DFT results

Within HSE06 hybrid DFT, TiBi₂CaO₆ (R3, rhombohedral) is found to have a calculated minimum direct band gap of 4.254 eV and a hole effective mass (harmonic mean over directions) of 2.669 m0.
Within MGGAC, Cd₂MgSe₃ (Cmc2₁, orthorhombic) (+2% isotropic strain within the (001) plane) is found to have a calculated minimum direct band gap of 2.451 eV.
Li2KICl2 (I-42m) was studied in MS2, where its calculated minimum direct band gap equals 5.209 eV.
PdSiSe₃ (C2/m, monoclinic) was studied in evGW0@r2SCAN, where its calculated minimum direct band gap equals 2.428 eV.
Within mTASK, MgCaCs₂Sb₂ (P4̄m2, tetragonal) (keeping the Cs₂CaMgBi₂ lattice) is found to have a calculated minimum direct band gap of 3.127 eV.
Within HSE06 hybrid DFT, RbY2TlSe4 (P-6m2) (-1% biaxial strain in the (11-20) plane) is found to have a calculated minimum direct band gap of 3.329 eV, an elastic strain energy of 1.568 meV per atom and a mean in-plane stress σ∥ (positive = tensile) of -0.807 GPa.
Within AM05, ordered Mg₀.₇₅Zn₀.₂₅Se₀.₅Te₀.₅ (Pmm2, orthorhombic) is found to have a calculated minimum direct band gap of 1.575 eV.
Within DFT (PBEsol), PbIn₂Cl₆ (R3, rhombohedral) (keeping the In₂PbBr₆ lattice) is found to have a calculated minimum direct band gap of 2.671 eV.
ordered Sc₀.₇₅Al₀.₂₅N (Pm3̄m, cubic) was studied in rSCAN, where its calculated minimum direct band gap equals 0.790 eV.
A (110) film of ScCuSe2 (about 11 Å thick (on the ordered crystal's own axes)) was studied in HSE06 hybrid DFT, where its calculated minimum direct band gap equals 2.074 eV.
Pb₂TlCsCl₆ (R3, rhombohedral) was studied in r2SCANh, where its calculated minimum direct band gap equals 3.698 eV.
Within r2SCAN50, BeSiAs₂ (I4̄2d, tetragonal) (keeping the BeSiP₂ lattice) is found to have a calculated minimum direct band gap of 3.350 eV.